Formula & Space group & Theory & Remark & Result \\
\hline
hexagonal GeSb₄Te₇ & - & optB88-vdW & - & unit cell volume 392.6 Å³; number of atoms in the cell 12; volume per atom 32.71 Å³ \\
Ta₂TiSi₆ & C222, orthorhombic & r2SCAN & - & unit cell volume (Z = 2) 257.0 Å³ \\
Al₂PtCu & Cmmm, orthorhombic & PBEsol & doubtful: it relaxed to a cell whose proportions differ from the given one's by over 8% & unit cell volume (8 atoms) 109.4 Å³ \\
Pd₅Fe₃ & P4/mmm, tetragonal & PBEsol & - & conventional cell volume (Z = 1) 108.4 Å³ \\
Ni₄Ti₃Mg & R3̄m, rhombohedral & r2SCAN & - & unit-cell volume (hexagonal axes) 323.5 Å³; number of atoms in the cell 24 \\
ZnZrSc₂ & P4/mmm, tetragonal & r2SCAN & - & unit cell volume (Z = 1) 84.79 Å³ \\
CoFe₃AlZr & R3m, rhombohedral & PET-OMat-S (machine-learned potential) & not the ground state & volume of the unit cell (hexagonal axes, Z = 3) 237.6 Å³; volume per atom 13.20 Å³ \\
Zr₂BAs & Cmcm, orthorhombic & PBEsol & - & unit cell volume 260.9 Å³; number of formula units Z 4 \\
SnZrHf₂Se₈ & C2/m, monoclinic & rVV10 & - & unit cell volume 633.2 Å³; number of atoms in the cell 24; volume per atom 26.38 Å³ \\
ZrMgO₃ & Imma, orthorhombic & r2SCAN+rVV10 & - & cell volume (Z = 4) 235.5 Å³ \\
PbZn3Se4 & P-43m & r2SCAN & - & cell volume 212.5 Å³; number of atoms in the cell 8; volume per atom 26.57 Å³ \\
PtCd₂Br₈ & C2/m, monoclinic & r2SCAN+rVV10 & - & unit cell volume (Z = 2) 665.7 Å³ \\